Calculated properties

Compound & Symmetry & Case & Functional & Remark & Result \\
\hline
monoclinic HfO2 & P21/c & S on O's site next to Sc on Hf's site & HSE & the host may rearrange around S_O–Sc_Hf(+7); S_O–Sc_Hf(+7) may not be converged; S_O(+8) may not be converged; a level of S_O–Sc_Hf may be missing & pairing energy (positive = bound) for (S_O–Sc_Hf)[7+] from S_O[8+] + Sc_Hf[1−] 2.37 eV \\
monoclinic ZrO₂ & P2₁/c, No. 14 & Mg–Si defect pair (Mg_Zr–Si_Zr) & HSE & the host may rearrange around Mg_Zr–Si_Zr(0) & pairing energy (positive = bound) for neutral defects 1.02 eV \\
alpha-quartz SiO₂ & - & As–S defect pair (As_Si–S_O) & r²SCAN & - & pairing energy (positive = bound) for (As_Si–S_O)[1+] from As_Si[1+] + S_O[0] 1.02 eV; pairing energy (positive = bound) for (As_Si–S_O)[0] from As_Si[0] + S_O[0] 1.14 eV; pairing energy (positive = bound) for (As_Si–S_O)[1−] from As_Si[1−] + S_O[0] 1.22 eV \\